Li3Sr2TaN4 in Pnnm by r2SCAN => mean electron effective mass 0.84 m_e
Li2AgBr2Cl in Cmc21, #36 by r2SCAN+rVV10 => mean electron effective mass 0.44 m_e
potassium iridium selenide KIrSe2 in P-3m1, #164 by LDA => mean electron effective mass 0.34 m_e
BaMgO2 in P4/nmm by PBEsol+SOC => mean electron effective mass 0.51 m_e
Rb4HFBr2 in P2/m, #10 by PBEsol (remark: doubtful) => mean electron effective mass 0.96 m_e
YIn3S6 in P21/m by r2SCAN => mean electron effective mass 0.24 m_e
hafnium oxide in Pbcn, #60, +1.5% uniaxial strain along [001], other dimensions held by MS-PBEl => mean electron effective mass 0.99 m_e
potassium lithium copper selenide KLiCu2Se2 in P-3m1, #164 by r2SCAN => mean electron effective mass 0.15 m_e
C10H12N2O5 in P21, #4 by r2SCAN+rVV10 => mean electron effective mass 6.20 m_e
Pb2LaTaO6 in R-3 by vdW-DF-C09 => mean electron effective mass 0.46 m_e
strontium gallium aluminum telluride SrGaAlTe4 in P4/nbm, #125 by r2SCAN+rVV10 => mean electron effective mass 0.27 m_e
LaPuO2Te in I4mm, #107 by r2SCAN => mean electron effective mass 3.40 m_e
LiMo2O5(AsO4) in Pmmn, #59 by r2SCAN => mean electron effective mass 2.10 m_e
NH4Gd(C2O4)2·H2O in P2/c, #13 by r2SCAN+rVV10 => mean electron effective mass 2.80 m_e
rubidium thallium thulium iodide RbTl2TmI6 in R3, #146 by r2SCAN+rVV10 => mean electron effective mass 2.60 m_e
Bi4GeSe7 in P-3m1, #164 by r2SCAN+rVV10 => mean electron effective mass 0.20 m_e
GaAl4As5 in I-4m2 by LDA => mean electron effective mass 0.19 m_e
RTP (RbTiPO5), at 5 GPa by LDA+U (remark: doubtful) => mean electron effective mass 2.13 m_e
sodium lead vanadium chloride Na2PbVCl8 in P2/m, #10 by r2SCAN+U+rVV10 => mean electron effective mass 0.60 m_e
SbF4 in P1, #1 by rev-vdW-DF2 => mean electron effective mass 1.04 m_e
NaAcOCl2 in P4/nmm, #129 by r2SCAN => mean electron effective mass 0.72 m_e
Sr2MgMoN4 in Pmmn by r2SCAN => mean electron effective mass 0.91 m_e
C15H20N2O2 in C2, #5 by r2SCAN+rVV10 => mean electron effective mass 8.70 m_e
sodium tellurite in P21/c, #14 by r2SCAN => mean electron effective mass 1.20 m_e